| Formula | Space group | Case | Functional | Remark | Result | observed |
|---|---|---|---|---|---|---|
| Zn4(P2S6)3 | C2/m, no. 12 | V_P defect, site 4i at 0.02 0 0.85 | HSE06 | - | (+/0) charge transition level above the VBM 1.49 eV; (+/0) charge transition level below the CBM 1.27 eV; (0/-) charge transition level above the VBM 1.76 eV; (0/-) charge transition level below the CBM 1.01 eV | - |
| Pd5Zn | C2/m, no. 12 | - | r2SCAN | - | number of electrons in occupied 4d states per Pd atom 9.4; centre of gravity of the occupied Pd 4d states with respect to the Fermi energy -2.51 eV; number of electrons in occupied 3d states per Zn atom 10; centre of gravity of the occupied Zn 3d states with respect to the Fermi energy -6.97 eV | - |
| SrMgAl2Ge2 | P-3m1, no. 164 | - | PET-OMAD-S (machine-learned potential) | - | second-order elastic constant C44 38.98 GPa; ν (Hill average) 0.255; longitudinal sound speed in the polycrystalline material 4.560 km s⁻¹; S-wave velocity of the polycrystalline material 2.614 km s⁻¹; Debye temperature (elastic) 313.7 K | - |
| Ta5AgIn4 | P4/mmm, no. 123 | at 16 GPa | r2SCAN | - | volumetric strain -8.300 % | - |
| La5Si2Bi | I4/mcm, no. 140 | - | r2SCAN | - | silicon electric field gradient (Vzz) 3.58 ×10²¹ V/m²; (Vxx − Vyy)/Vzz at the Si site 0.30; bismuth electric field gradient (Vzz) 13.3 ×10²¹ V/m²; (Vxx − Vyy)/Vzz at the Bi site 0.00; size of the Bi NMR quadrupolar coupling CQ 135 MHz; highest zero-field quadrupole resonance frequency of the Bi nuclei 22.5 MHz | - |
| a-Ge31Sb23Te21Se25 (at.%) | - | - | r²SCAN+rVV10 | a learned potential made the glass; this method failed its lab check; its conductivities tend to be low | Allen–Feldman (AF) thermal conductivity at T = 300 K 0.168 W/mK; 300 K thermal diffusivity 0.126 mm²/s | - |
| CuWO4 | P2_1/c, no. 14 | - | r2SCAN | - | effective mass of electrons 0.88 m_e | - |
| platinum manganese (001)/strontium titanate (100) | - | - | r²SCAN+rVV10 | this method failed a lab check: work of separation | work of separation (WoS) 2.25 J/m^2 | - |
| Zn2MnTeO6 | C2/c, no. 15 | at 600 K | r²SCAN+U | - | force from third-order IFCs as % of that from second-order IFCs at classical thermal displacements 22; percentage contribution of four-phonon processes to the scattering of heat-carrying phonons 10; off-diagonal contribution to lattice thermal conductivity in percent 12 | - |
| C13H18BF4NO2 | P2_1, no. 4 | - | r²SCAN+rVV10 shifted to the HSE06 gap | - | n∞ 1.61; high-frequency dielectric constant 2.58; 589 nm refractive index 1.63; static electronic birefringence 0.099; double refraction for 589 nm light 0.112; Abbe value 37 | - |
| CaIn2Se4 | Cccm, no. 66 | - | r²SCAN and r²SCAN+rVV10 | - | static k value 13.7 | - |
| Mg2TaPt3 | P4/mmm, no. 123 | - | r2SCAN | - | shear modulus μ 78.6 GPa; Young's modulus 203 GPa; Poisson's ratio (μ) 0.29; mass density 14.3 g/cm³; bulk modulus (K) 160 GPa; universal elastic anisotropy (AU) 0.75 | - |
| YIrB4 | I4/mmm, no. 139 | - | r2SCAN | - | average QTAIM atomic volume of Y 13.4 Å^3; average QTAIM atomic volume of Ir 17.8 Å^3; average QTAIM atomic volume of B 8.7 Å^3 | - |
| TlAgTeO3 | Iba2, no. 45 | - | r²SCAN+rVV10 | - | number of electrons in occupied 6s states per Tl atom 1.7; centroid of the occupied Tl 6s PDOS (E_VBM = 0) -3.30 eV; number of electrons in occupied 6p states per Tl atom 0.8; centroid of the occupied Tl 6p PDOS (E_VBM = 0) -3.24 eV; number of electrons in occupied 4d states per Ag atom 9.9; centroid of the occupied Ag 4d PDOS (E_VBM = 0) -1.69 eV | - |
| Fm-3m Pt(111) on Cmcm ZrSi2(021) | - | - | r²SCAN+rVV10 | - | work of separation (WoS) 4.53 J/m^2; d_min (film–substrate) 2.24 Å; contact potential difference 0.953 eV | - |
| Ni2Si | Cmcm | - | r2SCAN | - | shear modulus μ 50.9 GPa; Young's modulus 142 GPa; Poisson's ratio (μ) 0.39; mass density 7.58 g/cm³; bulk modulus (K) 222 GPa; universal elastic anisotropy (AU) 7.7 | Ni2Si (Pnma): Young's modulus = 160.88 GPa, density = 7.4 g/cm³ (300 K); Ni2Si (orthorhombic Pbnm, Pnma): bulk modulus = 147 GPa (x-ray diffraction) |
| Co4Ga2O9 | P-3c1, no. 165 | - | r2SCAN | - | mass density 6.49 g/cm³; signed distance to the hull of all other phases (positive above) 49 meV per atom; atomisation energy per atom 4.87 eV/atom | - |
| KNa2P3O9 | P-1 | - | r2SCAN | - | electron effective mass at 17° from [110] 0.57 m_e; electron effective mass perpendicular to that direction 0.51 m_e | - |
| YPd3S4 | Pm-3n, no. 223 | - | r2SCAN | - | r2SCAN electron-phonon resistivity at 300 K in the lowest-resistivity direction, including any SOC correction 92.17 μΩ-cm | - |
| Ba2AgAu2 | C2/m, no. 12 | - | r2SCAN | - | spectral extent of optical hyperbolicity 0.00 eV; average interband ε₂ between 800 and 2500 nm 28 | - |
| ScAuGe | P6_3mc, no. 186 | - | r2SCAN | - | scandium electric field gradient (Vzz) 0.05 ×10²¹ V/m²; (Vxx − Vyy)/Vzz at the Sc site 0.00; size of the Sc NMR quadrupolar coupling CQ 0.288 MHz; highest zero-field quadrupole resonance frequency of the Sc nuclei 0.062 MHz; germanium electric field gradient (Vzz) 5.83 ×10²¹ V/m²; (Vxx − Vyy)/Vzz at the Ge site 0.00 | - |
| RbInCrCl6 | C2 | - | r²SCAN+U+rVV10 | - | volume per atom 29.5 Å^3/atom | - |
| infinite-layer SrCuO2 | - | +1.6% biaxial strain in the (001) plane | r2SCAN | - | out-of-plane strain ε⊥ for the (001) orientation -0.819 % | - |
| LaBiGa2O6 | R3, no. 146 | - | r²SCAN+D3(BJ)-ATM | - | effective mass of electrons 0.47 m_e | - |